Bi3Ti2Zr3 (P63/mcm) by r2SCAN meta-GGA -> energy above the convex hull 74 meV per atom, atomization energy per atom 4.48 eV/atom, DOS at the Fermi level 0.87 per eV per atom, γ_band 16.48 mJ/(mol K²), density ρ 9.35 g cm⁻³, ΔH_f (incl. SOC) -0.283 eV/atom
NiCu2CsCl8 (P-3) by r2SCAN+U+rVV10 -> energy above the convex hull 110 meV per atom, DOS at the Fermi level 0.50 per eV per atom, γ_band 14.0 mJ/(mol K²), density ρ 3.48 g cm⁻³
Re2TiBa4O12 (R-3m) by r2SCAN+U -> energy above the convex hull 6 meV per atom, DOS at the Fermi level 0.27 per eV per atom, γ_band 12.0 mJ/(mol K²), density ρ 7.43 g cm⁻³, ΔH_f (incl. SOC) -2.806 eV/atom
In3Au2Ca3 (P-62m) by r2SCAN meta-GGA -> energy above the convex hull 47 meV per atom, atomization energy per atom 3.21 eV/atom, DOS at the Fermi level 0.42 per eV per atom, γ_band 7.92 mJ/(mol K²), density ρ 7.03 g cm⁻³, ΔH_f (incl. SOC) -0.683 eV/atom
SnPd12Sc3 (P4/mmm) by r2SCAN meta-GGA -> energy above the convex hull 0.0 meV per atom, atomization energy per atom 4.81 eV/atom, DOS at the Fermi level 0.52 per eV per atom, γ_band 19.7 mJ/(mol K²), density ρ 10.07 g cm⁻³, ΔH_f (incl. SOC) -0.771 eV/atom
CuTi4C2 (Cmcm) by r2SCAN meta-GGA -> energy above the convex hull 48 meV per atom, atomization energy per atom 6.05 eV/atom, DOS at the Fermi level 0.53 per eV per atom, γ_band 8.68 mJ/(mol K²), density ρ 5.24 g cm⁻³
Pd4SnB (Cmc21) by r2SCAN meta-GGA -> energy above the convex hull 72 meV per atom, atomization energy per atom 4.64 eV/atom, DOS at the Fermi level 0.36 per eV per atom, γ_band 5.10 mJ/(mol K²), density ρ 10.06 g cm⁻³, ΔH_f (incl. SOC) -0.325 eV/atom
ScSe (Cmcm) by r2SCAN+rVV10 -> energy above the convex hull 140 meV per atom, atomization energy per atom 5.18 eV/atom, DOS at the Fermi level 0.43 per eV per atom, γ_band 2.04 mJ/(mol K²), density ρ 4.59 g cm⁻³
RuMnYSi2 (I-4m2) by r2SCAN meta-GGA -> energy above the convex hull 0.0 meV per atom, atomization energy per atom 5.44 eV/atom, DOS at the Fermi level 0.26 per eV per atom, γ_band 3.05 mJ/(mol K²), density ρ 6.14 g cm⁻³
Pu3CaRb4O8 (R-3m) by r2SCAN meta-GGA -> energy above the convex hull 0.0 meV per atom, atomization energy per atom 5.03 eV/atom, DOS at the Fermi level 0.48 per eV per atom, γ_band 17.9 mJ/(mol K²), density ρ 7.17 g cm⁻³, ΔH_f (incl. SOC) -2.689 eV/atom
LaTiPO (P4/nmm) by r2SCAN meta-GGA -> energy above the convex hull 53 meV per atom, atomization energy per atom 6.03 eV/atom, DOS at the Fermi level 0.48 per eV per atom, γ_band 4.52 mJ/(mol K²), density ρ 5.14 g cm⁻³
GaRh4Fe3 (P4/mmm) by r2SCAN meta-GGA -> energy above the convex hull 1 meV per atom, atomization energy per atom 5.22 eV/atom, DOS at the Fermi level 0.64 per eV per atom, γ_band 12.16 mJ/(mol K²), density ρ 10.06 g cm⁻³
Mg4AuGa3 (P4/mmm) by r2SCAN meta-GGA -> energy above the convex hull 48 meV per atom, atomization energy per atom 2.59 eV/atom, DOS at the Fermi level 0.29 per eV per atom, γ_band 5.44 mJ/(mol K²), density ρ 5.73 g cm⁻³, ΔH_f (incl. SOC) -0.247 eV/atom
VCo2Ni5 (Fmm2) by r2SCAN meta-GGA -> energy above the convex hull 90 meV per atom, atomization energy per atom 4.71 eV/atom, DOS at the Fermi level 1.00 per eV per atom, γ_band 18.88 mJ/(mol K²), density ρ 8.87 g cm⁻³
AlGa2Pd5 (Pbam) by r2SCAN meta-GGA -> energy above the convex hull 13 meV per atom, atomization energy per atom 4.42 eV/atom, DOS at the Fermi level 0.36 per eV per atom, γ_band 6.80 mJ/(mol K²), density ρ 10.04 g cm⁻³
Eu2SbH (P4/nmm) by r2SCAN meta-GGA -> energy above the convex hull 0.0 meV per atom, atomization energy per atom 3.39 eV/atom, DOS at the Fermi level 0.36 per eV per atom, γ_band 3.36 mJ/(mol K²), density ρ 7.09 g cm⁻³, ΔH_f (incl. SOC) -1.084 eV/atom
TaZr2Si2 (P4/mbm) by r2SCAN meta-GGA -> energy above the convex hull 0.0 meV per atom, atomization energy per atom 6.62 eV/atom, DOS at the Fermi level 0.35 per eV per atom, γ_band 4.15 mJ/(mol K²), density ρ 7.91 g cm⁻³, ΔH_f (incl. SOC) -0.883 eV/atom
Hf6MoAl (I4/mmm) by r2SCAN meta-GGA -> energy above the convex hull 47 meV per atom, atomization energy per atom 6.04 eV/atom, DOS at the Fermi level 0.75 per eV per atom, γ_band 14.08 mJ/(mol K²), density ρ 12.16 g cm⁻³, ΔH_f (incl. SOC) -0.119 eV/atom
PdZr4N2 (Cmcm) by r2SCAN meta-GGA -> energy above the convex hull 26 meV per atom, atomization energy per atom 6.56 eV/atom, DOS at the Fermi level 0.56 per eV per atom, γ_band 9.24 mJ/(mol K²), density ρ 7.54 g cm⁻³
Ni3Ca2Ge (R-3m) by r2SCAN meta-GGA -> energy above the convex hull 64 meV per atom, atomization energy per atom 3.98 eV/atom, DOS at the Fermi level 0.56 per eV per atom, γ_band 7.86 mJ/(mol K²), density ρ 5.72 g cm⁻³
Ga2Cu4ZrSc (P-6m2) by r2SCAN meta-GGA -> energy above the convex hull 22 meV per atom, atomization energy per atom 4.26 eV/atom, DOS at the Fermi level 0.35 per eV per atom, γ_band 6.64 mJ/(mol K²), density ρ 7.27 g cm⁻³
GaPd2Ba5 (I4/mcm) by r2SCAN meta-GGA -> energy above the convex hull 21 meV per atom, atomization energy per atom 3.09 eV/atom, DOS at the Fermi level 0.59 per eV per atom, γ_band 11.20 mJ/(mol K²), density ρ 5.45 g cm⁻³
Al2Cu2PdNiHf2 (P-4m2) by r2SCAN meta-GGA -> energy above the convex hull 21 meV per atom, atomization energy per atom 5.11 eV/atom, DOS at the Fermi level 0.37 per eV per atom, γ_band 6.96 mJ/(mol K²), density ρ 9.83 g cm⁻³, ΔH_f (incl. SOC) -0.555 eV/atom
Sn2Au8Si (C2/m) by r2SCAN meta-GGA -> energy above the convex hull 46 meV per atom, atomization energy per atom 3.52 eV/atom, DOS at the Fermi level 0.33 per eV per atom, γ_band 8.5 mJ/(mol K²), density ρ 14.34 g cm⁻³, ΔH_f (incl. SOC) -0.011 eV/atom